Calculated properties

r2SCAN, against HSE06's band edges predicts that interstitial N in Zn4SeS3 in R3m has a donor level below the CBM of 2.00 eV, an acceptor charge transition level referenced to the VBM of 1.87 eV and a depth of the deepest CTL from the closest band edge of 0.85 eV.

r2SCAN, against HSE06's band edges gives an interstitial F atom (F_i) in Al2TiO5 (aluminum titanate) in C2/c, No. 15 a donor level below the CBM of 1.97 eV, an acceptor charge transition level referenced to the VBM of 2.18 eV and a depth of the deepest CTL from the closest band edge of 1.97 eV.

r2SCAN+rVV10, against HSE06's band edges predicts that an interstitial H atom (H_i) in HgZn2BeTe4 in P-4m2, No. 115 has a donor level below the CBM of 1.11 eV, an acceptor charge transition level referenced to the VBM of 0.66 eV, a depth of the deepest CTL from the closest band edge of 0.66 eV and a formation energy of H_i⁺ at the VBM of 1.23 eV.

r2SCAN, against HSE06's band edges gives a Cs monovacancy (V_Cs) in CsWO3F in P-6, No. 174 a donor level below the CBM of 3.45 eV, an acceptor charge transition level referenced to the VBM of 0.91 eV and a depth of the deepest CTL from the closest band edge of 0.91 eV.

r2SCAN, against HSE06's band edges predicts that Cr at the Al position (Cr_Al) in GaAlAsP in R3m, No. 160 has a donor level below the CBM of 1.42 eV, an acceptor charge transition level referenced to the VBM of 1.23 eV and a depth of the deepest CTL from the closest band edge of 0.86 eV.

r2SCAN, against HSE06's band edges predicts that Mn at the Si position (Mn_Si) in beta-silicon nitride has a donor level below the CBM of 4.62 eV, an acceptor charge transition level referenced to the VBM of 2.04 eV, a depth of the deepest CTL from the closest band edge of 2.49 eV, a photon energy ħω_max at the maximum of the defect emission band of 2.55 eV and a classical capture barrier of 2.23 eV.